Calculated properties

[r2SCAN] CrBiNa2Se4 [P2/m, #10]: electrons per atom (filled shells, Bi 6s) = 2.0, band centre from the valence band top (filled shells, Bi 6s) = -10.05 eV, electrons per atom (filled shells, Bi 6p) = 2.3, electrons per atom (filled shells, Cr 3d) = 4.6, band centre from the valence band top (filled shells, Cr 3d) = -2.23 eV, electrons per atom (filled shells, Se 4p) = 4.8
[r²SCAN+U+rVV10] VS2F5 [P1, #1]: states at the Fermi level = 0.40 per eV per atom
[PBEsol+SOC] VCo3Al2 [P4/mmm], -2.4% uniaxial strain along [001]: net moment = 0.3 μB per atom
[r2SCAN] ZnSnAsP [R3m]: electrons per atom (filled shells, Zn 3d) = 10, band centre from the valence band top (filled shells, Zn 3d) = -6.95 eV, electrons per atom (filled shells, Sn 5s) = 1.3, band centre from the valence band top (filled shells, Sn 5s) = -8.41 eV, electrons per atom (filled shells, Sn 5p) = 2.2, electrons per atom (filled shells, As 4s) = 1.7